First-principles data

* Rb2MgZnF6 (space group Fm-3m, no. 225): DFT (PBEsol) cell volume V (40 atoms) 544.2 Å³
* ZrAgAl (space group P-6m2): r2SCAN meta-GGA cell volume V (3 atoms) 55.90 Å³, volume per atom 18.63 Å³
* Ag2NiSn (space group Fm-3m, no. 225): r2SCAN meta-GGA cell volume V (16 atoms) 268.2 Å³, volume per atom 16.76 Å³
* C16 Zr2Ni (space group I4/mcm, no. 140): DFT (PBE) cell volume V (12 atoms) 221.4 Å³